r2SCANh gives NbZr2LaO8 in I-4, #82 a calculated lowest direct band-gap energy E_dir of 5.081 eV.
r2SCAN predicts that SnScBa2O6 in Fm-3m, #225 has a Vzz(Ba) of 0.00 ×10²¹ V/m², a Vzz(Sc) of 0.00 ×10²¹ V/m², a Vzz(Sn) of 0.00 ×10²¹ V/m², a Vzz(O) of 2.95 ×10²¹ V/m², a quadrupole asymmetry parameter for oxygen of 0.00 and an absolute value of eQV_zz/h at the oxygen nucleus of 1.82 MHz.
r2SCAN predicts that Mo3Ir in Pm-3n has a V/N of 15.3 Å3/atom.
r2SCAN gives Hf6MnPt2 in Amm2 an abs(m_spin) on Mn (SOC) of 0.81 μB and a total spin moment (SOC included) of 0.08 μB per formula unit.
r2SCAN predicts that Bi4RhNi2 in C2/m, #12 has a nickel 3d density of states at the Fermi energy per eV per nickel atom of 0.48, a rhodium 4d density of states at the Fermi energy per eV per rhodium atom of 0.64, a bismuth 6s density of states at the Fermi energy per eV per bismuth atom of 0.045 and a bismuth 6p density of states at the Fermi energy per eV per bismuth atom of 0.39.
r2SCAN gives TcSeS in F-43m, #216 an energy above the ground-state hull of 0.0 meV/atom, an atomization energy per atom of 4.59 eV/atom and a ρ of 6.10 g/cm^3.
r2SCAN + SOC gives PtFe2Ti in P4/mmm, #123 a magnetocrystalline anisotropy constant of -2.92 MJ/m³, an anisotropy energy E_ani of -0.49 meV per magnetic atom and a spin-only magnetisation of 0.83 T.
r2SCAN gives PtSc2Y in Cmcm, #63 an incompressibility of 72 GPa.
r2SCAN predicts that the 155Gd Mössbauer spectrum of GdNi2O4 in Fd-3m has an isomer shift δ at the Gd site referred to a source embedded in SmPd3 of 0.31 mm/s and a gadolinium nuclear quadrupole coupling e²Qq of 0.00 mm/s.
r2SCAN+U gives CoPtSnO6 in P42nm an electronic density of states at the Fermi level N(EF) of 0.23 per eV per atom.
r2SCAN gives Sr6YGaB6O18 in R-3, #148 a magnetic moment per atom of 0.00 μB per atom.
r2SCAN with HSE06 band edges gives Te on As's site in ZnAs2 in P43212 (site 8b at 0.0 0.98 0.87, in the growth that favours it most) (remark: further charges may be stable) a defect formation energy at the valence band maximum (q = +1) of 0.23 eV and a defect formation energy at the valence band maximum (q = 0) of 1.72 eV.
optPBE-vdW gives Ge2Nb2O7 in C2/m, #12 (remark: doubtful) an average electron effective mass of 1.40 m_0.
r2SCAN predicts that YRu2RhB2 in Cmmm has a real part of the dielectric function at 633 nm of 0.33 and an ε2 at 633 nm of 13.
r2SCAN+rVV10 predicts that CrSCl in I41/a has a formation energy per atom of -1.28 eV/atom.
r2SCAN+rVV10 shifted to the HSE06 gap predicts that C3H3O2Br in Cmc2_1, #36 has a threshold energy for direct absorption of 1 per micrometer of 4.07 eV, a calculated absorption onset relative to the band gap of 0.06 eV, a threshold energy for direct absorption of 10 per micrometer of 4.07 eV, a direct-transition absorption coefficient α(589 nm) of 0.00 per μm and an ideal solar cell efficiency η (thickness L = 0.5 μm, direct absorption) of 0.0 %.
r2SCAN predicts that InCa3O in Pm-3m, #221 has a reflectivity at 450 nm of 40 %, a reflectivity at 550 nm of 26 %, a reflectivity at 633 nm of 25 % and a reflectivity at 650 nm of 25 %.
HSE06 gives a 2D sheet of SnB2O3F2 in P31m, #157 (thickness of 2 layers) (remark: doubtful) a surface electron affinity (EA) of 11.31 eV.
r2SCAN + SOC gives valence-band holes in InBi3Se6 in R3m, #160 (remark: The undoped crystal's own electrons and holes change the coefficient by 10 μV/K or more up to 10¹⁸ per cm³ at 300 K, up to 10¹⁹ at 600 K and up to 10²⁰ at 900 K, and the second set's often at heavier doping and lower temperature too. Those values, of which some even have their sign reversed, hang on the gap, and on giving electrons and holes the same relaxation time. r2SCAN usually makes a gap too narrow. HSE06 gives these bands a gap of 0.29 eV) a Seebeck coefficient (1e+18 cm⁻³ doping, 600 K) of -54 μV K⁻¹, a Seebeck coefficient (1e+19 cm⁻³ doping, 600 K) of 227 μV K⁻¹, a Seebeck coefficient (1e+20 cm⁻³ doping, 600 K) of 148 μV K⁻¹ and a Seebeck coefficient (1e+21 cm⁻³ doping, 600 K) of 104 μV K⁻¹.
r2SCAN predicts that the (0001) CuDyGe surface in P6_3mc, #186 (Cu-terminated, with Ge beneath and, on the other side, Dy-terminated, with Ge beneath) has an avg. surface energy γs of 1.72 J/m² and a half the trace of the mean surface stress tensor (tensile positive) of 1.2 N/m.
r2SCAN+U predicts that orthorhombic FeLuO3 in Pnma, #62 has a hole effective mass along [100] of 2.4 m_0, a m*h,∥c of 3.0 m_0 and an effective hole mass parallel to b of 8.2 m_0.
HSE06 gives B vacancy in h-BN in P63/mmc (remark: v_B can rearrange into a lower defect) an acceptor ionization energy (0/1−) of 1.60 eV, a trap depth Ec − Et (0/1−) of 3.95 eV, a trap level Et − Ev (1−/2−) of 3.88 eV and a trap depth Ec − Et (1−/2−) of 1.67 eV.
r2SCAN with HSE06 band edges predicts that fluorine replacing oxygen in Zr3O3N2 in Cmcm, #63 (8f site at (0, 0.04, 0.12), most favorable growth conditions for the defect) (remark: further charges may be stable) has a midgap formation energy of -0.30 eV.
r2SCAN+U and HSE06 gives In2AlCrO6 in R3 an elastic stiffness constant C15 of -13.7 GPa.
r2SCAN gives WVSi4 in C2/m, #12 a volume-specific absorption cross-section σ_abs/V of a small sphere in H₂O (400–700 nm) of 5.3 μm²/μm³ and a volume-specific absorption cross-section σ_abs/V of a small sphere in H₂O (700–1350 nm) of 5.2 μm²/μm³.
r2SCAN shifted to the HSE06 gap gives Li3Er2BiS6 in C2/m (remark: 4f levels left out) a threshold energy for direct absorption of 1 per micrometer of 3.88 eV, a calculated absorption onset relative to the band gap of 0.59 eV, a threshold energy for direct absorption of 10 per micrometer of 3.97 eV, a direct-transition absorption coefficient α(589 nm) of 0.00 per μm and an ideal solar cell efficiency η (thickness L = 0.5 μm, direct absorption) of 0.2 %.
an estimate of Ce³⁺'s light (r2SCAN+U ΔSCF and a learned potential's force constants, scaled to measurement) predicts that Sr3PI3 in I4132 has an estimated Eem (Ce³⁺, 5d→4f) of 2.50 eV.
r2SCAN predicts that a neutral rhodium vacancy in Rh5CrMg2B2 in P4/mbm, #127 (8j, frac. coords. 0.07 0.22 0.5, μ_Rh at the Rh-rich limit) has a formation energy before relaxation of 2.69 eV and a change in total magnetization of 0.0 μB.
PBEsol predicts that AlGaB2AsP3 in Pm, #6 has an average electron effective mass of 0.35 m_0.
BEEF-vdW predicts that GaPtTi in P6_3/mmc, #194 has a minimum optical phonon frequency ω_min at the Γ point (imaginary modes negative) of 80.74 cm-1.
r2SCAN+rVV10 predicts that hexagonal WN (10-12) deposited on bcc W (110), coincidence cell 4 has a closest atomic contact across the interface of 2.60 Å.
r2SCAN+U+rVV10 predicts that InFe2I6Cl2 in P1, #1 has a b-axis electron effective mass of 1.6 m_0 and an electron eff. mass (3° off the (100) normal) of 44 m_0.